Simulation summary

According to r²SCAN+D3(BJ), monoclinic ThBrCl (P2<sub>1</sub>/m, No. 11) has a DOS near E<sub>F</sub> (about ±0.4 eV) of 0.434 states/eV per atom.
According to MS2, Pb4SO7 (R3) (remark: doubtful: the average over energy may be far from the value at the Fermi level itself, and can even change the other way) has a DOS near E<sub>F</sub> (about ±0.4 eV) of 0.465 states/eV per atom.
At the r2SCAN level, CeCoSiGe2 (I4mm) shows a DOS near E<sub>F</sub> (about ±0.4 eV) of 1.658 states/eV per atom, a highest phonon frequency at q = 0 for the cell used in the calculation of 390.9 cm⁻¹ and a mixing energy relative to CeCoGe<sub>3</sub> and CeCoSi<sub>3</sub> in the I4mm structure of 21.69 meV per atom.
According to AM05, orthorhombic CrPdO<sub>4</sub> (Cmmm, No. 65) (magnetic ordering: UUD) has a DOS near E<sub>F</sub> (about ±0.4 eV) of 0.456 states/eV per atom, a spin polarisation of the electronic states near the Fermi level of 12.76 % and a largest single-site spin moment (m<sub>max</sub>) of 1.185 Bohr magnetons.
According to r2SCAN, TaVGa2 (Pm) has a DOS near E<sub>F</sub> (about ±0.4 eV) of 0.383 states/eV per atom and a highest phonon frequency at q = 0 for the cell used in the calculation of 315.1 cm⁻¹.
According to HSE06, orthorhombic Pt<sub>2</sub>Ta (Immm, No. 71) has a DOS near E<sub>F</sub> (about ±0.4 eV) of 0.422 states/eV per atom.
At the HSE06 level, Zr substituting for Ta in TaWMo4Al2 (R-3m) (1 in 4) shows a DOS near E<sub>F</sub> (about ±0.4 eV) of 0.779 states/eV per atom.
At the OFR2 level, cubic Pd<sub>2</sub>ScY (Fm-3m, No. 225) shows a DOS near E<sub>F</sub> (about ±0.4 eV) of 0.665 states/eV per atom.
At the OFR2 level, a Se-on-F substitution (2-fold site) in monoclinic AgPdF<sub>4</sub> (C2/c, No. 15) (1 of 16 replaced) shows a DOS near E<sub>F</sub> (about ±0.4 eV) of 0.294 states/eV per atom.
According to r²SCAN+rVV10, Sb substituting for Au in L12 AuCu3 (Pm-3m) (1 in 8) has a DOS near E<sub>F</sub> (about ±0.4 eV) of 0.281 states/eV per atom.
At the HSEsol level, hexagonal YMg<sub>6</sub>Ca<sub>2</sub> (P6/mmm, No. 191) shows a DOS near E<sub>F</sub> (about ±0.4 eV) of 0.663 states/eV per atom.
According to HSE06, Er substituting for Ir in fcc Ir (Fm-3m) (1 in 27) has a DOS near E<sub>F</sub> (about ±0.4 eV) of 0.702 states/eV per atom, a spin polarisation of the electronic states near the Fermi level of 1.93 % and a largest single-site spin moment (m<sub>max</sub>) of 2.976 Bohr magnetons.
At the PBEsol level, a Cu-on-Pt substitution in tetragonal Ni<sub>3</sub>Pt<sub>2</sub> (I4/mmm, No. 139) (1 of 10 replaced) shows a DOS near E<sub>F</sub> (about ±0.4 eV) of 1.502 states/eV per atom, a spin polarisation of the electronic states near the Fermi level of -43.50 %, a total spin moment per cell of 11.43 Bohr magnetons and a largest single-site spin moment (m<sub>max</sub>) of 0.709 Bohr magnetons.
According to BEEF-vdW, a neutral Pt-on-Au antisite (site 5 of 5) in hexagonal Au<sub>15</sub>Pt (P-6m2, No. 187) (periodic cell with 32 atoms) has a DOS near E<sub>F</sub> (about ±0.4 eV) of 0.338 states/eV per atom.
At the TASK level, monoclinic GaAl<sub>2</sub>In<sub>3</sub>P<sub>6</sub> (C2/m, No. 12) shows a DOS near E<sub>F</sub> (about ±0.4 eV) of 0.366 states/eV per atom.
At the HISS level, As substituting for S (site 3 of 5) in NbW3S5Te3 (P3m1) (1 in 15) (remark: doubtful) shows a DOS near E<sub>F</sub> (about ±0.4 eV) of 0.283 states/eV per atom.
At the HSE06+D3(BJ) level, monoclinic Nb<sub>3</sub>SeTe<sub>8</sub> (C2/m, No. 12) (under +1.12% shear between [100] and [010]) shows a DOS near E<sub>F</sub> (about ±0.4 eV) of 0.442 states/eV per atom, an energy difference ΔE with respect to the unstrained lattice of 0.240 meV per atom and a shear stress σ<sub>s</sub> of 0.269 GPa.
According to r²SCAN+SOC, an As-on-Se substitution (site 1 of 3) in orthorhombic BiAg<sub>3</sub>Se<sub>4</sub> (Pmn2<sub>1</sub>, No. 31) (1 of 16 replaced) has a DOS near E<sub>F</sub> (about ±0.4 eV) of 0.533 states/eV per atom.
According to r2SCAN, orthorhombic AlZr<sub>3</sub>S (Cmcm, No. 63) has a DOS near E<sub>F</sub> (about ±0.4 eV) of 0.638 states/eV per atom.
At the r2SCAN level, rhombohedral Sc<sub>4</sub>CdMgO<sub>2</sub> (R-3m, No. 166) (superlattice, 1/1 stacking) shows a DOS near E<sub>F</sub> (about ±0.4 eV) of 0.581 states/eV per atom.
At the r²SCAN+D3(BJ)-ATM level, a Cl-on-S substitution (next to 4 Ba and 2 La) in rhombohedral La<sub>3</sub>Ba<sub>5</sub>S<sub>8</sub> (R-3m, No. 166) (1 of 16 replaced) shows a DOS near E<sub>F</sub> (about ±0.4 eV) of 0.388 states/eV per atom.
According to PBEsol, trigonal NbBaP<sub>2</sub>O<sub>8</sub> (P-3m1, No. 164) (under +3.38% shear between [0001] and [1-100]) (remark: doubtful: a missing or small moment may come from starting with too little spin, or none) has a DOS near E<sub>F</sub> (about ±0.4 eV) of 0.361 states/eV per atom.
According to MS-PBEl, tetragonal Al<sub>2</sub>CoMn<sub>2</sub>Fe (I4/mmm, No. 139) has a DOS near E<sub>F</sub> (about ±0.4 eV) of 0.668 states/eV per atom, a spin polarisation of the electronic states near the Fermi level of -45.62 % and a largest single-site spin moment (m<sub>max</sub>) of 3.310 Bohr magnetons.
According to LDA, trigonal Pt<sub>2</sub>W<sub>2</sub>Se<sub>5</sub>Te<sub>3</sub> (P3m1, No. 156) has a DOS near E<sub>F</sub> (about ±0.4 eV) of 0.469 states/eV per atom.